Simulation summary

FeReO₄ (I4₁md, tetragonal) | r2SCAN+U | total magnetic moment per formula unit 3.0 μB
LiCrOS (P3m1) | PBEsol (remark: not the ground state) | total magnetic moment per formula unit 3.0 μB
KTi₂CO₂ (P3̄m1, trigonal) | r2SCAN | total magnetic moment per formula unit 0.00 μB
KBiCrO₃ (Imm2, orthorhombic) | PBEsol (remark: another spin order may be lower) | total magnetic moment per formula unit 2.86 μB
BSe (boron monoselenide) (R3̄m, rhombohedral) | vdW-DF-cx | total magnetic moment per formula unit 0.00 μB
stannite-type copper zinc tin selenide | r2SCAN | total magnetic moment per formula unit 0.00 μB
V₄Ga₅Al (P4/m, tetragonal) | r2SCAN | total magnetic moment per formula unit 0.00 μB
Li2ReCl6 (R-3) | HSE06+D3(BJ) (remark: other calculations of this phase find no net moment) | total magnetic moment per formula unit 3.00 μB
MnNi₆Ge₆ (P6/mmm, hexagonal) | PBE | total magnetic moment per formula unit 0.00 μB
Rb₄Dy₃BiO₈ (P6₃/mmc, hexagonal) | HSE06 (remark: 4f moments left out) | total magnetic moment per formula unit 0.00 μB
MnTaNbO₆ (P2₁2₁2, orthorhombic) | r2SCAN+U | total magnetic moment per formula unit 0.00 μB
MgVH6 (R-3m) | PBEsol | total magnetic moment per formula unit 0.18 μB
AgHg (P4/nmm) | PBEsol | total magnetic moment per formula unit 0.00 μB
KNbSe2 (P63/mmc) | HSEsol | total magnetic moment per formula unit 0.00 μB
V₂O₅ (vanadia) (Pmmn, orthorhombic) | PBE0 | total magnetic moment per formula unit 0.00 μB
CaSc₄In₅ (P4/mmm, tetragonal) | r2SCAN | total magnetic moment per formula unit 0.65 μB
Cs₂TeSeS (Cc, monoclinic) | r2SCAN+rVV10 | total magnetic moment per formula unit 0.00 μB
NbPd₆In (P4/mmm, tetragonal) | r2SCAN | total magnetic moment per formula unit 0.00 μB
In3Al2N5 (C2) | r2SCAN | total magnetic moment per formula unit 0.00 μB
V₄CuTe₈ (F4̄3m, cubic) | PBEsol | total magnetic moment per formula unit 6.12 μB
CaB₂C₁₄ (Cmm2, orthorhombic) | r2SCAN | total magnetic moment per formula unit 0.00 μB
FeF₂ (iron difluoride) (Pbca, orthorhombic) | r2SCAN+U | total magnetic moment per formula unit 0.00 μB
Pt6SbS11 (P2/m) | r2SCAN | total magnetic moment per formula unit 0.00 μB
SrCaCuO₂Br₂ (I4mm, tetragonal) | r2SCAN+U+rVV10 | total magnetic moment per formula unit 0.00 μB